Task: estimate the DFT (r2SCAN) result for ScGaN2 in Pnma.
Answer: total spin moment 0.00 μB per formula unit

Q: What does DFT (r2SCAN) give for ZrCo4Cu in F-43m?
A: The total magnetic moment per formula unit is 5.67 μB.

Task: estimate the r2SCAN+rVV10 result for TlCu2Se2 in P-3m1.
Answer: total spin moment 0.00 μB/formula unit

Task: estimate the PW91 result for CoFe2O4 in Fd-3m.
Answer: total magnetic moment 5.00 μB per formula unit

Task: estimate the hybrid DFT (HSE06) result for Na2MnSnBr6 in R3 (remark: another spin order may be lower).
Answer: magnetic moment 5.0 μB/formula unit

Task: estimate the DFT (r2SCAN) result for TmSc3O6 in Pnma (remark: 4f moments left out).
Answer: total magnetic moment per formula unit 0.00 μB

Q: What does PBEsol+SOC give for DyRu2P2 in I4/mmm (remark: other calculations of this phase find no net moment)?
A: The total spin moment is 4.60 μB per formula unit.

Task: estimate the DFT (r2SCAN) result for TaWAs2 in P-6m2.
Answer: total magnetic moment per formula unit 0.00 μB